Simulation summary

Compound; Space group; Functional; Result
hexagonal PtAl; P-6m2; DFT-PBE; "cell volume V 30.57 Å³; number of atoms in the cell 2"
rhombohedral In2Ga3N5; R3m; MACE-MPA-0 (machine-learned potential); "cell volume V (hexagonal axes) 401.8 Å³; number of formula units Z 3; volume per atom 13.39 Å³"
Sn3Te4; R-3m; DFT-r2SCAN; "cell volume V (hexagonal axes) 690.3 Å³; number of atoms in the cell 21"
tetragonal Hf2Bi; I4/mmm; r²SCAN+rVV10; "cell volume V 135.2 Å³; number of atoms in the cell 6"
Pb2HfTiO6; I4/m; DFT (LDA); "cell volume V 250.7 Å³; number of atoms in the cell 20; volume per atom 12.53 Å³"
cubic KSrGeNbO6; F-43m; DFT-r2SCAN; cell volume V (Z = 4) 471.2 Å³
triclinic Li8NbO6; P-1; DFT-r2SCAN; cell volume V (15 atoms) 129.6 Å³
trigonal BaSrAg2P2; P-3m1; vdW-DF2; "cell volume V (6 atoms) 162.9 Å³; volume per atom 27.15 Å³"
Al2SiGeO6; P31m; DFT-PBEsol; "cell volume V 112.9 Å³; number of formula units Z 1"
orthorhombic MgCdZn2O4; Ima2; DFT-PBEsol; cell volume V (32 atoms) 430.9 Å³
LaRh; P63/mmc; DFT-r2SCAN; "cell volume V 117.7 Å³; number of formula units Z 2; volume per atom 29.43 Å³"
orthorhombic KLiTlTaSe4; I222; DFT-PBEsol; "cell volume V 428.0 Å³; number of formula units Z 2"
tetragonal LaYAuZn; P4mm; N12; "cell volume V 96.56 Å³; number of atoms in the cell 4"
tetragonal VPd12Te3; P4/mmm; DFT-r2SCAN; "cell volume V 261.0 Å³; number of atoms in the cell 16"
orthorhombic PaAl4; Cmmm; DFT-r2SCAN; cell volume V (Z = 4) 372.0 Å³
trigonal Ti3Ta3Al2C4; P-3m1; DFT-PBE; cell volume V (Z = 1) 157.3 Å³
monoclinic CaLa8Rh4; C2/m; DFT-r2SCAN; cell volume V (26 atoms) 891.8 Å³
orthorhombic SrZn2O3; Immm; MACE-MPA-0 (machine-learned potential); "cell volume V 154.3 Å³; number of formula units Z 2"
tetragonal TiVAl2; P4/mmm; DFT-r2SCAN; "cell volume V (4 atoms) 60.11 Å³; volume per atom 15.03 Å³"
tetragonal ZnCd2HgS4; P-42m; DFT-HSE06; "cell volume V 192.8 Å³; number of formula units Z 1"
orthorhombic K2ZrSi3O9·H2O; P212121; DFT-r2SCAN; cell volume V (72 atoms) 984.2 Å³
hexagonal Tl; P63/mmc; MS2; "cell volume V (2 atoms) 56.96 Å³; volume per atom 28.48 Å³"
rhombohedral AgSbS2; R3m; MACE-MPA-0 (machine-learned potential); "cell volume V (hexagonal axes, 12 atoms) 318.6 Å³; volume per atom 26.55 Å³"
LiMg2Ni2Sb2; I-42d; DFT-r2SCAN; "cell volume V 464.0 Å³; number of formula units Z 4"
tetragonal Sc8SnS4; I4/m; DFT-r2SCAN; "cell volume V 536.1 Å³; number of formula units Z 2"
monoclinic LiSeF5; Cc; DFT-r2SCAN; cell volume V (28 atoms) 392.3 Å³
IrNb3(PO4)6; R3; DFT-r2SCAN; "cell volume V (hexagonal axes) 1425 Å³; number of atoms in the cell 102; volume per atom 13.97 Å³"
cubic Y3ScO6; Ia-3; r²SCAN0; "cell volume V 1119 Å³; number of atoms in the cell 80"
ErVO4; I41/amd; revPBE; "cell volume V 326.2 Å³; number of formula units Z 4"
Pb3ZrSn2O9; Cm; DFT-PBE; cell volume V (Z = 2) 444.7 Å³
tetragonal Ti2RuSi2; P4/mbm; MS-B86bl; "cell volume V (10 atoms) 146.0 Å³; volume per atom 14.60 Å³"
trigonal Ga2AlP3; P3m1; DFT-PBEsol; "cell volume V 121.2 Å³; number of formula units Z 1"